{"formula": "tetragonal MoGeSi", "sg": "I4mm, #107", "xc": "DFT-r2SCAN", "shear modulus of elasticity [GPa]": 173, "Young's modulus [GPa]": 401}
{"formula": "hexagonal La6MnTe2", "sg": "P-62m, #189", "xc": "r2SCAN+rVV10", "shear modulus of elasticity [GPa]": 21.2, "Young's modulus [GPa]": 54.4, "lateral contraction ratio ν": 0.28, "mass density [g/cm3]": 6.62, "bulk modulus under hydrostatic loading [GPa]": 40.9, "universal elastic anisotropy index": 0.51}
{"formula": "hexagonal Nd2Zn6Ge3", "sg": "P-62m, #189", "xc": "DFT-r2SCAN", "shear modulus of elasticity [GPa]": 58.0, "Young's modulus [GPa]": 142, "lateral contraction ratio ν": 0.22, "mass density [g/cm3]": 7.32, "bulk modulus under hydrostatic loading [GPa]": 85.9, "universal elastic anisotropy index": 0.00}
{"formula": "monoclinic Ba8Pd2PtAu", "sg": "P2/m, #10", "xc": "DFT-r2SCAN", "shear modulus of elasticity [GPa]": 8.4, "Young's modulus [GPa]": 22.1, "lateral contraction ratio ν": 0.32, "mass density [g/cm3]": 5.17, "bulk modulus under hydrostatic loading [GPa]": 20.2}
{"formula": "orthorhombic ErWC2", "sg": "Pnma, #62", "xc": "DFT-r2SCAN", "shear modulus of elasticity [GPa]": 128, "Young's modulus [GPa]": 322, "lateral contraction ratio ν": 0.26, "mass density [g/cm3]": 12.3, "bulk modulus under hydrostatic loading [GPa]": 223, "universal elastic anisotropy index": 0.07}
{"formula": "monoclinic RbCo3O6", "sg": "C2/m, #12", "xc": "DFT-r2SCAN", "shear modulus of elasticity [GPa]": 34, "Young's modulus [GPa]": 89}
{"formula": "DyMn2", "sg": "Fd-3m", "xc": "DFT-r2SCAN", "shear modulus of elasticity [GPa]": 45.2, "Young's modulus [GPa]": 107, "lateral contraction ratio ν": 0.18, "mass density [g/cm3]": 7.58, "bulk modulus under hydrostatic loading [GPa]": 56.5, "universal elastic anisotropy index": 0.02, "experiment": "bulk modulus 63.2 GPa (C15)"}
{"formula": "Cu16NiGa15Se24S8", "sg": "P1", "xc": "DFT-r2SCAN", "shear modulus of elasticity [GPa]": 34, "Young's modulus [GPa]": 88}
{"formula": "CuZnScTe3", "sg": "C2/m", "xc": "DFT-r2SCAN", "shear modulus of elasticity [GPa]": 21, "Young's modulus [GPa]": 53}
{"formula": "triclinic MnAu2(CN)8·8H2O", "sg": "P-1, #2", "xc": "r2SCAN+rVV10", "shear modulus of elasticity [GPa]": 7.5, "Young's modulus [GPa]": 19.8, "lateral contraction ratio ν": 0.32, "mass density [g/cm3]": 2.57, "bulk modulus under hydrostatic loading [GPa]": 15.6, "universal elastic anisotropy index": 3.8}
{"formula": "orthorhombic CaBi2S4", "sg": "Cmcm, #63", "xc": "r2SCAN+rVV10", "shear modulus of elasticity [GPa]": 27.0, "Young's modulus [GPa]": 71.0, "lateral contraction ratio ν": 0.32, "mass density [g/cm3]": 5.58, "bulk modulus under hydrostatic loading [GPa]": 64.9, "universal elastic anisotropy index": 0.89}
{"formula": "trigonal La6Ti3S14", "sg": "P3, #143", "xc": "DFT-r2SCAN", "shear modulus of elasticity [GPa]": 28.7, "Young's modulus [GPa]": 74.7, "lateral contraction ratio ν": 0.30, "mass density [g/cm3]": 4.31, "bulk modulus under hydrostatic loading [GPa]": 62.5, "universal elastic anisotropy index": 0.38}